DFT results

PET-OMat-S (machine-learned potential) predicts that Al2BiLaO6 (R3) has a unit cell volume (hexagonal axes, 30 atoms) of 335.9 Å³. DFT-LDA predicts that Si2Ge3C (Imm2) has a unit cell volume of 206.0 Å³ and a number of formula units Z of 2.